| Crystal | Space group | Case | Theory | Remark | Result |
|---|---|---|---|---|---|
| In<sub>2</sub>ZnTeSe<sub>3</sub> | P1 | (001) surface plane, terminated by half a layer of In over 2 Se, from the bulk band edges | r²SCAN+rVV10 | - | surface electron affinity χ 4.55 eV |
| Ag<sub>3</sub>RbTe<sub>2</sub> | C2/m | (010) surface plane, terminated by Ag3RbTe2 over Ag3RbTe2, from the bulk band edges | r²SCAN+rVV10 | - | surface electron affinity χ 3.76 eV |
| In2SeS | - | sheet | LDA | doubtful | electron affinity χ 4.49 eV |
| RuSeTe | P213 | (001) surface, 6.2 Å film | PBEsol | - | surface electron affinity χ 4.44 eV |
| Be2SeS | I-42d | (103) surface, ending in half a plane of Be over S, from the bulk band edges | HSE06 | - | surface electron affinity χ 3.18 eV |
| CuLaBaSe<sub>3</sub> | Pnma | (101) surface plane, terminated by Cu over half a layer of Se and Se, from the bulk band edges | HSE06 | - | surface electron affinity χ 3.95 eV |
| Bi<sub>2</sub>Se<sub>2</sub>Te | Immm | (100) surface plane, 10.6-Å-thick slab | HSE06 | - | surface electron affinity χ 4.50 eV |
| platinum disulfide | Fd-3m | (001) surface plane, 12.5-Å-thick slab | HLE17 | - | surface electron affinity χ 6.67 eV |
| BiNdSr<sub>2</sub>O<sub>6</sub> | P2<sub>1</sub>/c | (11-3) surface plane, terminated by O (out of 3 O) over 2 O (out of 3 O) and O, from the bulk band edges | HSE06 | 4f levels left out | surface electron affinity χ 3.12 eV |
| Ta<sub>2</sub>MnZn<sub>2</sub>O<sub>8</sub> | C2/c | (110) surface plane, terminated by Zn (out of ZnO) over O, O (out of ZnO) and Mn, from the bulk band edges | r²SCAN+U | - | surface electron affinity χ 2.46 eV |
| AuSbS<sub>2</sub> | P-1 | (001) surface plane, 11.9-Å-thick slab | r2SCAN | - | surface electron affinity χ 4.45 eV |
| LaIr3Si7 | R-3c | (11-23) surface, ending in Si over Si and 2 Si, from the bulk band edges | HSE06 | - | surface electron affinity χ 3.88 eV |